Computed values

At the r2SCAN+rVV10 level, cubic Mo4GaTe4Se4 in F-43m (remark: the magnetic order is undecided) shows a net magnetic moment of 0.08 μB/atom.
At the DFT (PBEsol) level, monoclinic NbV2TiO8 in P2/m (under 2.5 GPa pressure) shows a net magnetic moment of 0.25 μB/atom.
At the DFT (r2SCAN) level, orthorhombic NbSnO3F in Pna2_1 shows a net magnetic moment of 0.00 μB/atom.
At the DFT (r2SCAN) level, cubic CrSrNaH6 in F-43m shows a net magnetic moment of 0.00 μB/atom.
According to DFT (r2SCAN), SrLa5In4 in P4/mmm has a net magnetic moment of 0.13 μB/atom.
At the DFT (r2SCAN) level, a (010) film of NiAgSe3 (about 12 Å thick (on the ordered crystal's own axes), with S for the outermost Se) shows a net magnetic moment of 0.10 μB/atom.
According to r2SCAN+rVV10, maricite-type CoNaPO4 has a net magnetic moment of 0.00 μB/atom.
At the r2SCAN+rVV10 level, cubic PbSr3Se4 in Pm-3m shows a net magnetic moment of 0.00 μB/atom.
At the DFT (r2SCAN) level, orthorhombic ZrAmF6 in Cmme shows a net magnetic moment of 0.88 μB/atom.
According to r2SCAN+rVV10, monoclinic Ir2RhBa8 in C2/m has a net magnetic moment of 0.06 μB/atom.
According to DFT (r2SCAN), CaCrO3 in Pnma has a net magnetic moment of 0.00 μB/atom.
At the DFT (r2SCAN) level, tetragonal Rh6MnRe in P4/mmm shows a net magnetic moment of 0.00 μB/atom.
According to r2SCAN+U, triclinic MnCo2Li5O8 in P1 has a net magnetic moment of 0.00 μB/atom.
At the DFT (r2SCAN) level, tetragonal Cu2AsO4 in I4_1/amd shows a net magnetic moment of 0.14 μB/atom.
At the r2SCAN+U level, trigonal UBaTlBr6 in P-31c shows a net magnetic moment of 0.33 μB/atom.
At the r2SCAN+rVV10 level, ZrCl2 in P-1 shows a net magnetic moment of 0.00 μB/atom.
At the DFT (PBEsol) level, tetragonal Al5Co4Mn in P4/mmm (+1.5% [100] uniaxial strain, lateral dimensions fixed) shows a net magnetic moment of 0.17 μB/atom.
According to DFT (PBEsol), tetragonal Al4Cr in I4/m (ferromagnetic (110) sheets with alternating magnetization) (remark: doubtful: differences from other cells or methods may come from unequal k-meshes, smearings or other settings) has a net magnetic moment of 0.09 μB/atom.
According to DFT (r2SCAN), trigonal Pb2Ni2MgLa in P-3m1 has a net magnetic moment of 0.00 μB/atom.
At the DFT (LDA) level, tetragonal Pt6CrV in P4/mmm (+1.5% (001) biaxial strain, out-of-plane dimension fixed) shows a net magnetic moment of 0.48 μB/atom.
According to r2SCAN+U, triclinic W3CuSr8O18 in P-1 has a net magnetic moment of 0.03 μB/atom.
According to DFT (r2SCAN), NbOsIr in I41/amd has a net magnetic moment of 0.00 μB/atom.
According to DFT (r2SCAN), Ba3CaRuO6 in R-3c has a net magnetic moment of 0.00 μB/atom.
According to DFT (r2SCAN), tetragonal Ga2Pd4FeMg in P4/mmm has a net magnetic moment of 0.00 μB/atom.
At the r2SCAN+rVV10 level, monoclinic SrAlO5As in C2/c shows a net magnetic moment of 0.00 μB/atom.
At the DFT (r2SCAN) level, trigonal MnY6Si2S14 in P3 shows a net magnetic moment of 0.00 μB/atom.
According to r2SCANh, beta-VTeO4 in P21/c (remark: the magnetic order is undecided) has a net magnetic moment of 0.17 μB/atom.
According to DFT (r2SCAN), tetragonal In2ZnRh in P4_2/mnm has a net magnetic moment of 0.00 μB/atom.
According to r2SCAN+rVV10, trigonal Ru3BiO9 in P3c1 has a net magnetic moment of 0.00 μB/atom.
At the DFT (r2SCAN) level, CuTi(PO4)2 in P1 shows a net magnetic moment of 0.08 μB/atom.
At the DFT (PBEsol) level, trigonal Ce2O3 in P-3m1 shows a net magnetic moment of 0.40 μB/atom.
According to DFT (r2SCAN), TiCr6P4 in P-6m2 has a net magnetic moment of 0.00 μB/atom.